{"compound": "Ru5FeMn6", "space_group": "Immm, #71", "method": "DFT (r2SCAN)", "unit-cell volume (24 atoms) [Å³]": 320.6}
{"compound": "CsLiNd2S4", "space_group": "Cmcm", "method": "r²SCAN+rVV10", "unit-cell volume (32 atoms) [Å³]": 848.6}
{"compound": "InRuTiSc", "space_group": "P4mm, #99", "method": "hybrid DFT (HSE06)", "unit-cell volume (Z = 1) [Å³]": 71.23, "volume per atom [Å³]": 17.81}
{"compound": "ZnCo2O4", "space_group": "Fd-3m", "method": "DFT (r2SCAN)", "unit-cell volume (Z = 8) [Å³]": 523.6}